A Ni_Mg center in AgMg2GaTe4 (I-42m, No. 121) was studied in r2SCAN+rVV10 with HSE06 band edges, where its ε(+1/0) − E_v equals 0.23 eV, its E_c − ε(+1/0) equals 1.95 eV, its ε(0/−1) − E_v equals 1.33 eV and its E_c − ε(0/−1) equals 0.85 eV.
A N_Te center in BiSiTe3 (R-3, No. 148) was studied in HSE06, where its ε(0/−1) − E_v equals 0.02 eV and its E_c − ε(0/−1) equals 1.22 eV.
Within r²SCAN, a Bi_Ti center in a-TiO2 (average over sites) (remark: the same calculation in HSE06 failed its lab check; a learned potential made the glass) is found to have an ε(+1/0) − E_v of 1.46 eV, an ε(0/−1) − E_v of 0.85 eV, an ε(−1/−2) − E_v of 2.93 eV and an ε(+1/−1) − E_v of 1.16 eV.
A Pt_i center in PtOF2 (Pca21, No. 29) was studied in HSE06, where its ε(+3/+2) − E_v equals 0.17 eV and its E_c − ε(+3/+2) equals 2.24 eV.
A Li_Mg center in hexagonal magnesium boron nitride (4f site at (1/3, 2/3, 0.12)) was studied in HSE06 (remark: further charges may be stable), where its ε(0/−1) − E_v equals 0.76 eV and its E_c − ε(0/−1) equals 1.78 eV.
Within r2SCAN+rVV10 with HSE06 band edges, As on Se's site in Rb3GePSe7 (P-1) (site 2i at 0.04 0.93 0.69) is found to have an ε(+1/0) − E_v of 0.62 eV, an E_c − ε(+1/0) of 1.88 eV, an ε(0/−1) − E_v of 1.22 eV and an E_c − ε(0/−1) of 1.28 eV.
Within r2SCAN with HSE06 band edges, an O_i center in TiSi2O6 (C2/c, No. 15) (remark: further charges may be stable) is found to have an ε(+2/0) − E_v of 1.61 eV, an E_c − ε(+2/0) of 3.60 eV, an ε(0/−2) − E_v of 3.22 eV and an E_c − ε(0/−2) of 1.99 eV.
Sr on Ag's site in BaAgSb (P63/mmc) was studied in HSE06, where its ε(+1/0) − E_v equals 0.51 eV and its E_c − ε(+1/0) equals 0.00 eV.
A C_Sb center in alpha-magnesium silver antimonide was studied in r2SCAN with HSE06 band edges, where its ε(0/−1) − E_v equals 0.00 eV and its E_c − ε(0/−1) equals 0.29 eV.
Within r2SCAN with HSE06 band edges, a Sn_Nb center in Ba6SnNb4O18 (R-3m, No. 166) (direct coordinates 0 0 0.28, Wyckoff symbol 6c) is found to have an ε(0/−1) − E_v of 0.79 eV and an E_c − ε(0/−1) of 3.97 eV.
An Y_i center in yttrium molybdate (Y2Mo3O12) (Pba2, No. 32) was studied in r2SCAN with HSE06 band edges (remark: further charges may be stable), where its ε(+3/+2) − E_v equals 2.34 eV and its E_c − ε(+3/+2) equals 2.69 eV.
Within PBE0, the Be_Al–Y_Al center in w-aluminum nitride (remark: the host may rearrange around Be_Al–Y_Al(+1)) is found to have an ε(+1/0) − E_v of 0.69 eV.